First-principles data

BaCaMo4O8 (space group Amm2, No. 38); PET-OMat-S (machine-learned potential) (remark: doubtful: it relaxed to a cell whose proportions differ from the given one's by over 8%); volume of the unit cell 378.1 Å³; number of formula units Z 2